HSE06@PBE run on MgGeO3 ilmenite, (11-20) surface, 9.9 Å film finished: surface ionization potential = 8.29 eV